DFT results

Boltzmann equation in r2SCAN, with Bi's mass set to 74.9 gives AcBi [Fm3̄m, #225] (temperature: 300, mass of: Bi, mass: 74.9) (remark: without scattering by electrons; metallic, and in good metals electrons carry most of the heat; the lattice part leaves out scattering by electrons, so may be too high) a r²SCAN Boltzmann transport lattice thermal conductivity κ_lat along c at 300 K with an artificial mass for one element of 9.03 W/(m K).